ZrPd2 (I4/mmm) by DFT-r2SCAN -> ω_p 4.49 eV, v_F,rms 4.82 ×10⁵ m/s, figure of merit ρ_0λ 12.8 ×10⁻¹⁶ Ω m², ω_p,min 3.54 eV, maximum plasma energy ħω_p 4.89 eV, product of resistivity and electron mean free path along the most favourable axis 10.6 ×10⁻¹⁶ Ω m²
CaNiGa3Ge (I4mm) by DFT-r2SCAN -> ω_p 4.34 eV, v_F,rms 6.50 ×10⁵ m/s, figure of merit ρ_0λ 18.0 ×10⁻¹⁶ Ω m², ω_p,min 3.17 eV, maximum plasma energy ħω_p 4.82 eV, product of resistivity and electron mean free path along the most favourable axis 14.8 ×10⁻¹⁶ Ω m²
NiCu2 (C2/m) by DFT-r2SCAN -> ω_p 4.99 eV, v_F,rms 4.51 ×10⁵ m/s, figure of merit ρ_0λ 9.83 ×10⁻¹⁶ Ω m², ω_p,min 4.17 eV, maximum plasma energy ħω_p 5.86 eV, product of resistivity and electron mean free path along the most favourable axis 7.01 ×10⁻¹⁶ Ω m²
Pb2FeIrO8 (Cmmm) by DFT-r2SCAN -> ω_p 0.41 eV, v_F,rms 1.19 ×10⁵ m/s, figure of merit ρ_0λ 384 ×10⁻¹⁶ Ω m², ω_p,min 0.29 eV, maximum plasma energy ħω_p 0.51 eV, product of resistivity and electron mean free path along the most favourable axis 250 ×10⁻¹⁶ Ω m²
Heusler Pd2MnGe (Fm-3m) by DFT-r2SCAN -> ω_p 6.44 eV, v_F,rms 7.55 ×10⁵ m/s, figure of merit ρ_0λ 9.19 ×10⁻¹⁶ Ω m², current spin polarisation P 28 %
NpB6 (Pm-3m) by DFT-r2SCAN -> ω_p 2.24 eV, v_F,rms 2.74 ×10⁵ m/s, figure of merit ρ_0λ 29.2 ×10⁻¹⁶ Ω m²
Ti4Nb4Al (Fmmm) by DFT-r2SCAN -> ω_p 2.32 eV, v_F,rms 1.93 ×10⁵ m/s, figure of merit ρ_0λ 19.3 ×10⁻¹⁶ Ω m², ω_p,min 1.74 eV, maximum plasma energy ħω_p 2.74 eV, product of resistivity and electron mean free path along the most favourable axis 15.2 ×10⁻¹⁶ Ω m²
Hf2Zr3Rh (Cmmm) by DFT-r2SCAN -> ω_p 3.85 eV, v_F,rms 3.46 ×10⁵ m/s, figure of merit ρ_0λ 12.7 ×10⁻¹⁶ Ω m², ω_p,min 3.01 eV, maximum plasma energy ħω_p 4.64 eV, product of resistivity and electron mean free path along the most favourable axis 9.45 ×10⁻¹⁶ Ω m²
Ti2WFe5B2 (P4/mbm) by DFT-r2SCAN -> ω_p 0.78 eV, v_F,rms 1.98 ×10⁵ m/s, figure of merit ρ_0λ 169 ×10⁻¹⁶ Ω m², ω_p,min 0.76 eV, maximum plasma energy ħω_p 0.79 eV, product of resistivity and electron mean free path along the most favourable axis 164 ×10⁻¹⁶ Ω m²
Y3Bi2Te (P-3m1) by r2SCAN+rVV10 -> ω_p 3.67 eV, v_F,rms 7.17 ×10⁵ m/s, figure of merit ρ_0λ 26.7 ×10⁻¹⁶ Ω m², ω_p,min 3.32 eV, maximum plasma energy ħω_p 3.84 eV, product of resistivity and electron mean free path along the most favourable axis 24.5 ×10⁻¹⁶ Ω m²
Hf2C (P-3m1) by DFT-r2SCAN -> ω_p 3.95 eV, v_F,rms 4.19 ×10⁵ m/s, figure of merit ρ_0λ 14.1 ×10⁻¹⁶ Ω m², ω_p,min 2.81 eV, maximum plasma energy ħω_p 4.40 eV, product of resistivity and electron mean free path along the most favourable axis 11.5 ×10⁻¹⁶ Ω m²
Y3InB (Pm-3m) by DFT-r2SCAN -> ω_p 2.91 eV, v_F,rms 2.94 ×10⁵ m/s, figure of merit ρ_0λ 18.5 ×10⁻¹⁶ Ω m²
CeNi2B2C (I4/mmm) by DFT-r2SCAN -> ω_p 4.23 eV, v_F,rms 3.44 ×10⁵ m/s, figure of merit ρ_0λ 10.1 ×10⁻¹⁶ Ω m², ω_p,min 3.96 eV, maximum plasma energy ħω_p 4.35 eV, product of resistivity and electron mean free path along the most favourable axis 9.44 ×10⁻¹⁶ Ω m²
PdAu2Zn (P4/mmm) by DFT-r2SCAN -> ω_p 5.09 eV, v_F,rms 9.37 ×10⁵ m/s, figure of merit ρ_0λ 19.0 ×10⁻¹⁶ Ω m², ω_p,min 3.92 eV, maximum plasma energy ħω_p 5.58 eV, product of resistivity and electron mean free path along the most favourable axis 16.0 ×10⁻¹⁶ Ω m²
Ir2VGa (P4/mmm) by DFT-r2SCAN -> ω_p 4.96 eV, v_F,rms 5.89 ×10⁵ m/s, figure of merit ρ_0λ 13.0 ×10⁻¹⁶ Ω m², ω_p,min 4.53 eV, maximum plasma energy ħω_p 5.73 eV, product of resistivity and electron mean free path along the most favourable axis 10.2 ×10⁻¹⁶ Ω m²
Sc3Pt3Al2 (P63/mcm) by DFT-r2SCAN -> ω_p 3.57 eV, v_F,rms 3.87 ×10⁵ m/s, figure of merit ρ_0λ 16.3 ×10⁻¹⁶ Ω m², ω_p,min 3.53 eV, maximum plasma energy ħω_p 3.65 eV, product of resistivity and electron mean free path along the most favourable axis 15.0 ×10⁻¹⁶ Ω m²
MgGa6 (P4/nbm) by DFT-r2SCAN -> ω_p 5.56 eV, v_F,rms 8.55 ×10⁵ m/s, figure of merit ρ_0λ 14.3 ×10⁻¹⁶ Ω m², ω_p,min 4.76 eV, maximum plasma energy ħω_p 5.92 eV, product of resistivity and electron mean free path along the most favourable axis 13.2 ×10⁻¹⁶ Ω m²
Y2AgSi3 (Fmmm) by DFT-r2SCAN -> ω_p 2.78 eV, v_F,rms 4.95 ×10⁵ m/s, figure of merit ρ_0λ 33.5 ×10⁻¹⁶ Ω m², ω_p,min 2.63 eV, maximum plasma energy ħω_p 3.03 eV, product of resistivity and electron mean free path along the most favourable axis 29.1 ×10⁻¹⁶ Ω m²
YSc2Ag4Si4 (Immm) by DFT-r2SCAN -> ω_p 2.87 eV, v_F,rms 4.90 ×10⁵ m/s, figure of merit ρ_0λ 32.2 ×10⁻¹⁶ Ω m², ω_p,min 1.99 eV, maximum plasma energy ħω_p 3.53 eV, product of resistivity and electron mean free path along the most favourable axis 24.2 ×10⁻¹⁶ Ω m²
Sc8TiGa2 (C2/m) by DFT-r2SCAN -> ω_p 1.33 eV, v_F,rms 1.32 ×10⁵ m/s, figure of merit ρ_0λ 39.1 ×10⁻¹⁶ Ω m², ω_p,min 0.98 eV, maximum plasma energy ħω_p 1.76 eV, product of resistivity and electron mean free path along the most favourable axis 23.4 ×10⁻¹⁶ Ω m²
Y5MgCu4 (P4/mmm) by DFT-r2SCAN -> ω_p 4.21 eV, v_F,rms 4.63 ×10⁵ m/s, figure of merit ρ_0λ 13.9 ×10⁻¹⁶ Ω m², ω_p,min 3.62 eV, maximum plasma energy ħω_p 4.47 eV, product of resistivity and electron mean free path along the most favourable axis 12.5 ×10⁻¹⁶ Ω m²
InUI6 (C2/m) by r2SCAN+rVV10 -> ω_p 0.79 eV, v_F,rms 1.91 ×10⁵ m/s, figure of merit ρ_0λ 203 ×10⁻¹⁶ Ω m², ω_p,min 0.19 eV, maximum plasma energy ħω_p 1.06 eV, product of resistivity and electron mean free path along the most favourable axis 119 ×10⁻¹⁶ Ω m²
SrPd6Ga12 (R-3m) by DFT-r2SCAN -> ω_p 2.52 eV, v_F,rms 4.54 ×10⁵ m/s, figure of merit ρ_0λ 38.0 ×10⁻¹⁶ Ω m², ω_p,min 2.49 eV, maximum plasma energy ħω_p 2.57 eV, product of resistivity and electron mean free path along the most favourable axis 34.4 ×10⁻¹⁶ Ω m²
Ca3PdAg2 (Cmmm) by DFT-r2SCAN -> ω_p 5.29 eV, v_F,rms 6.45 ×10⁵ m/s, figure of merit ρ_0λ 12.9 ×10⁻¹⁶ Ω m², ω_p,min 5.26 eV, maximum plasma energy ħω_p 5.31 eV, product of resistivity and electron mean free path along the most favourable axis 12.3 ×10⁻¹⁶ Ω m²
Cs2Ag2Cd (R-3m) by r2SCAN+rVV10 -> ω_p 3.52 eV, v_F,rms 6.91 ×10⁵ m/s, figure of merit ρ_0λ 29.0 ×10⁻¹⁶ Ω m², ω_p,min 1.81 eV, maximum plasma energy ħω_p 4.12 eV, product of resistivity and electron mean free path along the most favourable axis 22.1 ×10⁻¹⁶ Ω m²
Sr2Au4ZnIn3 (P-4m2) by DFT-r2SCAN -> ω_p 4.86 eV, v_F,rms 6.86 ×10⁵ m/s, figure of merit ρ_0λ 15.2 ×10⁻¹⁶ Ω m², ω_p,min 4.15 eV, maximum plasma energy ħω_p 5.18 eV, product of resistivity and electron mean free path along the most favourable axis 12.9 ×10⁻¹⁶ Ω m²
Pd8GaSb2 (C2/m) by DFT-r2SCAN -> ω_p 4.47 eV, v_F,rms 5.96 ×10⁵ m/s, figure of merit ρ_0λ 15.5 ×10⁻¹⁶ Ω m², ω_p,min 3.64 eV, maximum plasma energy ħω_p 5.12 eV, product of resistivity and electron mean free path along the most favourable axis 13.0 ×10⁻¹⁶ Ω m²
LaFeIn2 (Cmcm) by DFT-r2SCAN -> ω_p 2.10 eV, v_F,rms 2.89 ×10⁵ m/s, figure of merit ρ_0λ 35.3 ×10⁻¹⁶ Ω m², ω_p,min 1.31 eV, maximum plasma energy ħω_p 2.57 eV, product of resistivity and electron mean free path along the most favourable axis 25.1 ×10⁻¹⁶ Ω m²
Sc4Rh2Au (R-3m) by DFT-r2SCAN -> ω_p 3.69 eV, v_F,rms 4.83 ×10⁵ m/s, figure of merit ρ_0λ 18.0 ×10⁻¹⁶ Ω m², ω_p,min 3.49 eV, maximum plasma energy ħω_p 3.79 eV, product of resistivity and electron mean free path along the most favourable axis 17.3 ×10⁻¹⁶ Ω m²
Fe3Pt (R-3m) by DFT-r2SCAN -> ω_p 6.61 eV, v_F,rms 6.59 ×10⁵ m/s, figure of merit ρ_0λ 8.92 ×10⁻¹⁶ Ω m², ω_p,min 6.34 eV, maximum plasma energy ħω_p 7.12 eV, product of resistivity and electron mean free path along the most favourable axis 6.61 ×10⁻¹⁶ Ω m²
Sc3MgO (Cm) by DFT-r2SCAN -> ω_p 1.78 eV, v_F,rms 1.81 ×10⁵ m/s, figure of merit ρ_0λ 29.9 ×10⁻¹⁶ Ω m², ω_p,min 1.46 eV, maximum plasma energy ħω_p 2.16 eV, product of resistivity and electron mean free path along the most favourable axis 21.4 ×10⁻¹⁶ Ω m²
Ta2Nb3B6 (Cmmm) by DFT-r2SCAN -> ω_p 5.01 eV, v_F,rms 6.57 ×10⁵ m/s, figure of merit ρ_0λ 13.3 ×10⁻¹⁶ Ω m², ω_p,min 4.69 eV, maximum plasma energy ħω_p 5.27 eV, product of resistivity and electron mean free path along the most favourable axis 12.1 ×10⁻¹⁶ Ω m²